Computed values

Crystal	Symmetry	Method	Remark	Result
Sc3Al3PNO6	Cm	r2SCAN+D3(BJ)-ATM	-	cell volume V (28 atoms) 330.9 Å³; volume per atom 11.82 Å³
alpha-phosphorus sesquisulfide	Pnma	LAK	-	cell volume 1485 Å³; number of atoms in the cell 56; volume per atom 26.52 Å³
NaSbO3 (sodium antimonate)	P4/mbm	r2SCAN	-	unit cell volume (Z = 2) 115.0 Å³
Bi4CdSe7	C2/m	r2SCAN+rVV10	-	volume of the conventional unit cell (Z = 2) 672.7 Å³; volume per atom 28.03 Å³
MgCd2In2SiO8	Cm	SevenNet-0 (machine-learned potential)	-	cell volume 368.3 Å³; number of formula units Z 2; volume per atom 13.15 Å³
Bi2Te2S	C2/m	r2SCAN+rVV10	-	conventional cell volume 319.4 Å³; number of atoms in the cell 10
Si2GeC3	Cm	PET-MAD-S 1.6 (machine-learned potential)	-	volume of the conventional unit cell (48 atoms) 521.8 Å³
Mg3O2	P-3m1	r2SCAN	-	volume of the unit cell (80 atoms) 936.8 Å³
Ti2MnTl	P4/mmm	r2SCAN	-	unit cell volume (4 atoms) 65.42 Å³
Ru4Pb3Si	R3	SCAN	-	volume of the unit cell (hexagonal axes, Z = 3) 418.3 Å³
hexagonal FeGe	P6/mmm	r2SCAN	-	unit cell volume 88.02 Å³; number of atoms in the cell 6
ZrTiSn2C4	P3m1	HSE12s	-	unit-cell volume 121.7 Å³; number of formula units Z 1
LiAlSnPbO6	R3	SevenNet-l3i5 (machine-learned potential)	-	unit cell volume (hexagonal axes, Z = 3) 345.9 Å³; volume per atom 11.53 Å³
Y11AuGa20O48	C2	r2SCANh	-	volume of the conventional unit cell (160 atoms) 1853 Å³
Nb5Mo3	P4/mmm	PBEsol	doubtful: it relaxed to a cell whose proportions differ from the given one's by over 8%	volume of the conventional unit cell 132.8 Å³; number of formula units Z 1
CaAuGa	Imm2	PET-OMat-S (machine-learned potential)	-	cell volume (12 atoms) 264.4 Å³
Cu2PtIn	I4/mmm	LDA	-	cell volume V 111.9 Å³; number of formula units Z 2
Cs2AlH4F	P4/mmm	PBEsol	-	volume of the unit cell (Z = 1) 155.3 Å³; volume per atom 19.41 Å³
Pb2ZrTiO6	P4/mmm	PBE	-	cell volume V (10 atoms) 135.5 Å³
Li2CoInO4	C2/m	r2SCAN+U	-	conventional cell volume 604.8 Å³; number of atoms in the cell 64
ordered Cd0.8Hg0.2S0.8Te0.2	Cm	Stillinger-Weber (force field)	-	unit-cell volume 529.1 Å³; number of atoms in the cell 20
Y2Al2Se	R-3m	PET-OMat-S (machine-learned potential)	-	cell volume (hexagonal axes) 350.4 Å³; number of formula units Z 3
Cu6AlGe	Pmm2	vdW-DF-cx	-	cell volume V 98.72 Å³; number of formula units Z 1
Co2AgCu	Pmma	PBEsol	-	conventional cell volume 98.18 Å³; number of atoms in the cell 8